Crystal & Symmetry & Functional & Remark & Result \\
\hline
hexagonal SnNiSc & #189 & r2SCAN & has imaginary modes & most imaginary phonon frequency -57 cm^-1; upper limit of the phonon spectrum 270 cm^-1 \\
SrCaMnF6 & P312 & r2SCAN+U & has imaginary modes & most imaginary phonon frequency -49 cm^-1; upper limit of the phonon spectrum 463 cm^-1; ω$_{LO}$,max at Γ 463 cm^-1 \\
K3Nd(PO4)2 & P21/m & r2SCAN & has imaginary modes & most imaginary phonon frequency -57 cm^-1; upper limit of the phonon spectrum 1124 cm^-1; ω$_{LO}$,max at Γ 1124 cm^-1 \\
triclinic Bi$_5$SrO$_9$ & #1 & r2SCAN+rVV10 & has imaginary modes & most imaginary phonon frequency -68 cm^-1; upper limit of the phonon spectrum 669 cm^-1; ω$_{LO}$,max at Γ 663 cm^-1 \\